First-principles data

When GeSc$_2$HfO$_6$ (P$\bar{6}$m2, #187) is calculated with DFT (r2SCAN), the heat of formation is -2.99 eV per atom.
When ordered InP$_{0.25}$As$_{0.5}$Sb$_{0.25}$ (P$\bar{4}$m2, #115) is calculated with hybrid DFT (HSE06) (remark: doubtful: it includes the strain energy of another functional's geometry), the heat of formation is -0.30 eV per atom.